{"compound": "tetragonal Zn12Nb", "space_group": "No. 139", "method": "DFT (r2SCAN)", "shear modulus [GPa]": 64.1, "Young's modulus [GPa]": 162, "Poisson ratio": 0.26, "density [g/cm³]": 7.89, "hydrostatic bulk modulus [GPa]": 113, "universal anisotropy index": 0.23}
{"compound": "orthorhombic Al3Rh2NiTi2Hf", "space_group": "No. 38", "method": "DFT (r2SCAN)", "shear modulus [GPa]": 80.1, "Young's modulus [GPa]": 207, "Poisson ratio": 0.29, "density [g/cm³]": 7.51, "hydrostatic bulk modulus [GPa]": 165, "universal anisotropy index": 0.15}